According to r2SCAN+rVV10, Rb2SrI3Br (Immm) has a CBM effective mass of 0.37 mₑ.

According to r2SCAN meta-GGA, Sb in place of Si at the interface of CoSi2(111) on Si(111), type B (1.95×10¹⁴ per cm²) (remark: a lone dopant may differ; an idealized interface; this method failed its lab check) has a change in n-type Schottky barrier height (doped − undoped) of -0.31 eV.

According to r2SCAN+U, BaVO3 (P1) has a stiffness coefficient c24 of -2.8 GPa, a stiffness coefficient c25 of -1.6 GPa, a stiffness coefficient c26 of 1.4 GPa, a stiffness coefficient c34 of -0.6 GPa, a stiffness coefficient c35 of -2.3 GPa and a stiffness coefficient c36 of 2.2 GPa.

At the r2SCAN with HSE06 band edges level, an Ag-on-Mg antisite in MgAgSb (I-4c2) (in the growth regime where the defect forms most readily) shows a formation energy at the VBM for charge state 0 of 0.35 eV and a formation energy at the VBM for charge state -1 of 0.36 eV.

At the r2SCAN+rVV10 level, BaGeTeO6 (P-6c2) shows a volume of 14.5 Å3/atom.

According to r2SCAN meta-GGA, Ag3Al2GaSe6 (P31m) has a formation energy of -0.56 eV atom⁻¹.

According to r2SCAN meta-GGA, YRuZn2 (Pnma) has an Y 4d projected DOS at the Fermi level (states/eV per Y atom) of 0.64, a Ru 4d projected DOS at the Fermi level (states/eV per Ru atom) of 0.73 and a Zn 3d projected DOS at the Fermi level (states/eV per Zn atom) of 0.018.

At the r2SCAN meta-GGA level, Y2Mg3Rh2 (C2/m) shows an Y 4d projected DOS at the Fermi level (states/eV per Y atom) of 0.79 and a Rh 4d projected DOS at the Fermi level (states/eV per Rh atom) of 0.34.